First-principles data

CaMnAs [P4/nmm] (at 4.5 GPa) was studied in DFT-HSE06, where its density of states within about 0.2 eV of the Fermi level equals 0.155 states/eV per atom, its spin polarisation near the Fermi level equals -98.36 % and its largest spin moment on one atom equals 4.194 μB.

Within r2SCAN + spin-orbit coupling, I$_2$Pb$_3$Se$_2$ [C2/m] is found to have a valence spin splitting of 0.00 meV, a valence spin splitting coefficient α of 0.00 eV Å, a conduction spin splitting of 0.00 meV and a conduction spin splitting coefficient α of 0.00 eV Å.

Ag$_3$As$_2$O$_8$ [P2$_1$/c] was studied in DFT-r2SCAN, where its elastic constant (C44) equals 27.2 GPa, its elastic constant (C55) equals 25.9 GPa, its elastic constant (C66) equals 25.8 GPa, its elastic constant (C15) equals 1.5 GPa, its elastic constant (C25) equals -9.8 GPa and its elastic constant (C35) equals -0.9 GPa.

Within rev-vdW-DF2, Ag$_2$MgSe$_4$Si [I$\bar{4}$2m] (uniaxial [001] strain of +1.5%) is found to have a computed smallest direct gap of 0.730 eV.

Holes in HgS$_3$Zn$_2$ [Fdd2] was studied in r2SCAN + spin-orbit coupling, where its highest power factor over relaxation time (300 K) equals 15 ×10¹⁰ W/(m K² s), its highest power factor over relaxation time (600 K) equals 37 ×10¹⁰ W/(m K² s) and its highest power factor over relaxation time (900 K) equals 57 ×10¹⁰ W/(m K² s).

Within r2SCAN+rVV10 shifted to the HSE06 gap, C$_{14}$H$_{13}$CuN$_5$O$_2$ [P$\bar{1}$] is found to have an onset of direct absorption at 1 per μm of 2.92 eV, a computed onset above band gap of 0.16 eV, an onset of direct absorption at 10 per μm of 3.77 eV, a direct absorption at 589 nm of 0.00 per μm and an efficiency of an ideal solar cell 0.5 μm thick by direct absorption of 2.4 %.

AuGa$_2$Sc$_5$ [I4/mcm] was studied in DFT-r2SCAN, where its wavelength (dip in reflectance) equals 420 nm and its reflectance (dip in reflectance) equals 35 %.

Within r2SCAN+rVV10, a-GeTeS (atomic ratio Ge:Te:S = 7:38:55) (remark: a learned potential made the glass) is found to have a harmonic heat capacity (500 K) of 0.340 J/(g K) and a harmonic heat capacity (600 K) of 0.343 J/(g K).

Within r2SCAN with HSE06 band edges, a V$_{\mathrm{Zn}}$ center in 10H-zinc(II) sulfide (2b position, fractional coordinates 1/3, 2/3, 0.1) is found to have a zero phonon line (electron capture at charge -1) of 2.05 eV, a relaxation energy (electron capture at charge -1) of 0.43 eV, a mean phonon energy (electron capture at charge -1) of 30 meV, a lower bound on the Huang Rhys factor (electron capture at charge -1) of 14.2, a classical barrier to nonradiative capture (electron capture at charge -1) of 1.54 eV and an emission peak if radiative (electron capture at charge -1) of 1.62 eV.

Co$_{10}$FeGa$_5$Mn$_4$ [R$\bar{3}$m] was studied in DFT-r2SCAN, where its volume equals 11.5 Å³ per atom.

ZrZn on gallium nitride (0001) was studied in DFT-r2SCAN, where its interface energy equals 0.02 J/m².

Cl$_3$IPdTl$_2$ [Amm2] was studied in r2SCAN+rVV10, where its field gradient Vzz (Tl) equals 3.43 ×10²¹ V/m², its field gradient's asymmetry (Tl) equals 0.95, its field gradient Vzz (I) equals 57.5 ×10²¹ V/m², its field gradient's asymmetry (I) equals 0.05, its quadrupole coupling size (I) equals 957 MHz and its highest NQR line (I) equals 287 MHz.